Computed values

* NbNaOBr4 [No. 5]: rev-vdW-DF2 calculated ΔE (lowest direct gap − fundamental gap, free-standing 1L) 0.00 eV, IP of the freestanding monolayer 7.19 eV, vacuum level offset ΔE_vac between the two sides of an isolated layer 0.00 eV, calculated E_g(monolayer) − E_g(bulk) 0.13 eV, net magnetic moment per unit area of a freestanding monolayer 0 μB per nm²
* YCl2F [No. 194]: rev-vdW-DF2 calculated ΔE (lowest direct gap − fundamental gap, free-standing 1L) 0.06 eV, IP of the freestanding monolayer 8.50 eV, vacuum level offset ΔE_vac between the two sides of an isolated layer 0.00 eV, calculated E_g(monolayer) − E_g(bulk) 0.50 eV, net magnetic moment per unit area of a freestanding monolayer 0 μB per nm²
* BePO3F [P21]: r2SCAN+rVV10 calculated ΔE (lowest direct gap − fundamental gap, free-standing 1L) 0.20 eV, IP of the freestanding monolayer 8.90 eV, vacuum level offset ΔE_vac between the two sides of an isolated layer 0.00 eV, calculated E_g(monolayer) − E_g(bulk) 0.22 eV, net magnetic moment per unit area of a freestanding monolayer 0 μB per nm²
* ThAsBr [Pmmn]: r2SCAN+rVV10 calculated ΔE (lowest direct gap − fundamental gap, free-standing 1L) 0.27 eV, IP of the freestanding monolayer 5.24 eV, vacuum level offset ΔE_vac between the two sides of an isolated layer 0.00 eV, calculated E_g(monolayer) − E_g(bulk) 0.05 eV, net magnetic moment per unit area of a freestanding monolayer 0 μB per nm²
* BC2N [No. 6], orbitals: B C N: r2SCAN+rVV10 calculated ΔE (lowest direct gap − fundamental gap, free-standing 1L) 0.00 eV, IP of the freestanding monolayer 4.97 eV, vacuum level offset ΔE_vac between the two sides of an isolated layer 0.00 eV, calculated E_g(monolayer) − E_g(bulk) 0.87 eV, net magnetic moment per unit area of a freestanding monolayer 0 μB per nm²
* LiPH3Cl [No. 7]: r2SCAN+rVV10 calculated ΔE (lowest direct gap − fundamental gap, free-standing 1L) 0.16 eV, IP of the freestanding monolayer 6.34 eV, vacuum level offset ΔE_vac between the two sides of an isolated layer 0.00 eV, calculated E_g(monolayer) − E_g(bulk) 0.47 eV, net magnetic moment per unit area of a freestanding monolayer 0 μB per nm²